Calculated properties

monoclinic GdSnO in #12; r2SCAN; conventional cell volume: 254.1 Å³; number of formula units Z: 4
TaN in P-62m; r2SCAN+D3(BJ); conventional cell volume (Z = 3): 67.53 Å³
triclinic Sm2Co(SO4)2(TeO3)2 in #2; r2SCAN+U; conventional cell volume (Z = 1): 296.9 Å³
cubic dimagnesium silicide in #225; OFR2; conventional cell volume: 250.4 Å³; number of formula units Z: 4
triclinic KNa(O2)3 in #2; r2SCAN; conventional cell volume: 115.2 Å³; number of atoms in the cell: 8; volume per atom: 14.40 Å³
rhombohedral KLiGeF6 in #146; HSEsol; conventional cell volume (hexagonal axes): 394.5 Å³; number of atoms in the cell: 27
cubic Pt3Rh in #221; HSE12s+SOC; conventional cell volume (Z = 1): 58.60 Å³; volume per atom: 14.65 Å³
cubic V3TaN in #221; HISS+SOC; conventional cell volume: 62.87 Å³; number of formula units Z: 1
orthorhombic SiGe in #51; GFN1-xTB (tight binding); conventional cell volume: 92.42 Å³; number of formula units Z: 2
L10 CoNi in #123; MEAM (force field); conventional cell volume (2 atoms): 22.03 Å³
rhombohedral Ru4GeSi3 in #146; r2SCAN; conventional cell volume (hexagonal axes): 320.9 Å³; number of atoms in the cell: 24
orthorhombic nickel cyanamide in #63; HSE06; conventional cell volume: 160.7 Å³; number of atoms in the cell: 16
hexagonal KLiS2 in #194; PBEsol; conventional cell volume (8 atoms): 180.6 Å³
monoclinic Li4Ca3(CO3)5 in #5; r2SCAN; conventional cell volume (54 atoms): 601.6 Å³
orthorhombic NbW3 in #71; mBEEF; conventional cell volume: 126.8 Å³; number of formula units Z: 2
tetragonal Cs4TeI2 in #139; r2SCAN+rVV10; conventional cell volume: 731.9 Å³; number of formula units Z: 2